{"compound": "Sc5O6", "space_group": "C2/m", "method": "r²SCAN", "enthalpy of formation [eV per atom]": -3.43}
{"compound": "ZrPdGa", "space_group": "P63/mmc", "method": "r²SCAN", "enthalpy of formation [eV per atom]": -0.78}